At the DFT-PBE level, Cd1 Hg1 Se2 [P-4m2] shows a unit cell volume of 121.6 Å³ and a number of formula units Z of 1.

At the DFT-PBE level, TcO3F [P21/c] shows a unit cell volume of 330.4 Å³ and a number of atoms in the cell of 20.

According to PET-OMat-S (machine-learned potential), Ge2 Si2 Ti1 Zr1 [F222] has a unit cell volume of 395.2 Å³ and a number of atoms in the cell of 24.

At the r2SCAN+rVV10 level, C14H12N2O10Pd [P-1] shows a unit cell volume of 758.2 Å³ and a number of formula units Z of 2.

According to DFT-r2SCAN, HfH [P42/mmc] has a unit cell volume (Z = 2) of 49.48 Å³ and a volume per atom of 12.37 Å³.

According to r2SCAN+D3(BJ), chalcopyrite MgSiAs2 [I-42d] has a unit cell volume of 368.0 Å³ and a number of formula units Z of 4.

At the DFT-PBE level, Al1 As3 Sc2 [P-6m2] shows a unit cell volume of 123.2 Å³ and a number of atoms in the cell of 6.

At the DFT-PBE level, SrH2 [Fm-3m] shows a unit cell volume of 202.0 Å³ and a number of formula units Z of 4.

According to GFN1-xTB (tight binding), NbMoSe4 [P-6m2] has a unit cell volume (Z = 1) of 112.7 Å³.

At the DFT-PBEsol level, Ag1 Co1 [P-6m2] shows a unit cell volume of 27.78 Å³ and a number of formula units Z of 1.

According to vdW-DF-cx, Au1 Ga3 Ge2 Sc3 [P-62m] has a unit cell volume of 163.3 Å³ and a number of formula units Z of 1.

At the DFT-r2SCAN level, Be1 Ga2 P4 Sn1 [I-42m] shows a unit cell volume of 320.8 Å³ and a number of formula units Z of 2.

At the PET-OMat-S+D3(BJ) (machine-learned potential) level, K2Ag4Cl4IBr [Pm] shows a unit cell volume of 343.4 Å³ and a number of formula units Z of 1.

According to DFT-HSE06, HfZrPt12In2 [I4/mmm] has a unit cell volume of 514.2 Å³ and a number of formula units Z of 2.

At the optPBE-vdW level, SrHfO3 [Cmcm] shows a unit cell volume (40 atoms) of 557.9 Å³.

At the r2SCAN+rVV10 level, As1 Br1 Cd1 Hg1 [P2/m] shows a unit cell volume (Z = 2) of 234.7 Å³.